Calculated properties

Q: What does DFT (r2SCAN) give for L12 Pt₃Sn (Pm-3m, #221)?
A: The density of states within about 0.2 eV of the Fermi level is 0.275 states/eV per atom and the mean Fermi velocity is 3.241 10⁵ m/s.

Q: What does DFT (r2SCAN) give for SrPb(CN₂)₂ (R-3m, #166)?
A: The formation energy is -0.4 eV per atom.

Task: estimate the AM05 result for L10 PdHg.
Answer: density of states within about 0.2 eV of the Fermi level 0.289 states/eV per atom and mean Fermi velocity 9.534 10⁵ m/s

Q: What does hybrid DFT (HSE06) give for Tl2GaAlSe4 (P-4m2)?
A: The computed least direct gap is 1.97 eV.

Q: What does r²SCAN+rVV10 give for Ti3TaC3O2 (P3m1)?
A: The formation energy is -1.7 eV per atom.

Q: What does DFT (PBEsol) give for Al₂AsSb (P-4m2, #115) ((001)-plane biaxial strain: +1.5%)?
A: The mean electron effective mass is 0.12 electron masses.

Task: estimate the DFT (r2SCAN) result for NiH (Fm-3m).
Answer: resistivity at 300 K 5 μΩ cm

Q: What does DFT (PBEsol) give for TaNbMo₂ (Fm-3m, #225)?
A: The lowest optical phonon at the zone centre (negative if imaginary) is 190.2 cm⁻¹, the electron-phonon coupling constant λ is 0.264 and the electrons' mean free path at 300 K is 16.41 nm.

Q: What does hybrid DFT (HSE06) give for perovskite YVO₃ (Pnma, #62)?
A: The formation energy is -3.3 eV per atom.

Task: estimate the DFT (r2SCAN) result for NaTi2(AsO4)3 (R-3c).
Answer: net magnetic moment 0.0 μB per atom

Experimentally, NaBr (rock salt, Fm-3m) at ambient pressure has a density of 3.202 g/cm³ (300 K, X-ray density). Experimentally, NaBr (rock-salt, Fm-3m) at ambient pressure has a = 5.97 Å (298 K).
Q: What does DFT (PBEsol) give for B1 NaBr (external pressure of 4 GPa)?
A: The lattice constant a is 5.661 Å, the density is 3.767 g/cm³, the mean distance to the nearest neighbour is 2.830 Å, the shortest distance from Na to its first shell of neighbours is 2.830 Å, the longest distance from Na to its first shell of neighbours is 2.830 Å and the change in volume is -12.36 %.

Q: What does r²SCAN+D4 give for UO₂(OH)₂·H₂O (Pnc2, #30)?
A: The volume is 11 Å³ per atom.

Task: estimate the G0W0 with the Bethe-Salpeter equation (from r²SCAN) result for GeSi₂O₆ (I-42d, #122).
Answer: computed optical gap by G0W0 and the Bethe-Salpeter equation 7.63 eV, energy of the lowest direct exciton by G0W0 and the Bethe-Salpeter equation 7.63 eV and computed binding energy of the exciton that the optical gap counts 1.39 eV

Q: What does DFT (r2SCAN) give for PdIn (Pm-3m, #221)?
A: The share of sunlight that a flat surface absorbs is 30 %, the plasmonic quality −ε1/ε2 at 633 nm is 0.58, the reflectance at 633 nm is 48 %, the transmittance of daylight through a film 10 nm thick is 45 %, the contrast of the reflectance between polarisations at 633 nm is 0 points and the ratio of the second-greatest to the greatest of the three principal plasma energies is 1.

Task: estimate the DFT (r2SCAN) result for Fe₄ZnB₄ (P-4m2, #115).
Answer: net magnetic moment 0.9 μB per atom

Task: estimate the rSCAN result for TiSi₂O₆ (C222, #21).
Answer: computed band gap 4.6 eV

Q: What does rSCAN give for GaAl₂P₂As (P3m1, #156) (with the lattice vectors of InAl₂P₂As)?
A: The hole mass (harmonic mean over directions) is 0.217 m_e.

Task: estimate the PET-OMat-S (machine-learned potential) result for B2 RuAl (under +4.5% shear between [110] and [001]).
Answer: lowest optical phonon at the zone centre (negative if imaginary) 274.7 cm⁻¹

Q: What does DFT (r2SCAN) give for PdPtP₄ (P2₁/c, #14)?
A: The electronic permittivity is 22.12, the lowest optical vibration at Γ is 128 cm⁻¹ and the highest vibration at Γ, with the longitudinal shift is 500 cm⁻¹.

Task: estimate the DFT (r2SCAN) result for Ta₂NbN₃ (R32, #155) ((0001)-plane biaxial strain: +2.4%).
Answer: volume 11 Å³ per atom

Measurements on BaAl2O4 (P63) find a density of 3.99 g/cm³.
Q: What does DFT (r2SCAN) give for BaAl₂O₄ (P6₃22, #182)?
A: The density is 4.07 g/cm³ and the cohesive energy is 6.26 eV/atom.

In the lab, unstrained ZnO (P63mc) shows a Young's modulus of 123 GPa (298 K, isotropic average from single-crystal elastic constants) and a C11 of 210 GPa (single crystal). In the lab, unstrained ZnO (wurtzite, P63mc) shows a shear modulus of 45.55 GPa (single crystal, 293 K, Hill average from single-crystal constants, ultrasonic pulse). In the lab, unstrained ZnO (zincite, P63mc) shows a C12 of 121.1 GPa (single crystal, 298 K) and a C13 of 104 GPa (single crystal, 298 K).
Task: estimate the DFT (PBEsol) result for wurtzite ZnO (P6₃mc, #186) ((0001)-plane biaxial strain: +2.4%).
Answer: shear modulus (Hill average) 40.82 GPa, Young's modulus (Hill average) 111.0 GPa, elastic constant C11 196.2 GPa, elastic constant C12 113.3 GPa and elastic constant C13 99.70 GPa

Task: estimate the DFT (r2SCAN) result for HgAl₂O₄ (C2/m, #12).
Answer: electronic permittivity by r2SCAN 4.06

Q: What does DFT (r2SCAN) give for the (0001) facet of CuSe (P-3m1, #164)?
A: The surface energy is 0.1 J/m².

Task: estimate the MS2 result for MoSiC₂ (P6₃mc, #186) (with the lattice vectors of ZrSiC₂) (remark: doubtful).
Answer: density of states within about 0.2 eV of the Fermi level 0.382 states/eV per atom

Q: What does DFT (r2SCAN) give for Cs2CaSnO4 (Cmc21)?
A: The volume is 24 Å³ per atom.

Q: What does PET-OMat-S+D3(BJ) (machine-learned potential) give for a 2D form of WSSe (R3m, #160) (thickness 1 layer)?
A: The cleavage energy is 0.6 J/m².

Task: estimate the DFT (PBEsol) result for NbMo₂Al (P4/mmm, #123).
Answer: resistivity from phonons at 300 K (in the basal plane) 80.14 μΩ cm, resistivity from phonons at 300 K (along c) 29.91 μΩ cm, electron-phonon coupling constant λ 1.001 and electrons' mean free path at 300 K 2.385 nm

Q: What does PET-OMat-S (machine-learned potential) give for HfNb₂CN₂ (P-3m1, #164)?
A: The shear modulus (Hill average) is 125.0 GPa, the Young's modulus (Hill average) is 318.0 GPa, the elastic constant C11 is 391.3 GPa, the elastic constant C12 is 129.4 GPa, the elastic constant C13 is 174.3 GPa and the elastic constant C33 is 356.9 GPa.

Q: What does hybrid DFT (HSE06) give for Th₃Pt₃Sb₄ (I-43d, #220)?
A: The computed least direct gap is 1.43 eV.

Task: estimate the hybrid DFT (HSE06) result for SrAlGeH (P3m1, #156).
Answer: computed band gap 1.2 eV

Measurements on YPO4 (I41/amd) find a density of 4.25 g/cm³ (xenotime).
Q: What does DFT (r2SCAN) give for xenotime YPO₄ (I4₁/amd, #141)?
A: The density is 4.25 g/cm³, the energy above competing phases is -193 meV/atom and the cohesive energy is 6.45 eV/atom.